Compound; Symmetry; Functional; Superconducting Tc within the isotropic approximation to Eliashberg theory [K]
Ca1 Hg1 Pb6; Fm-3m; isotropic Eliashberg theory in PBEsol; 1.8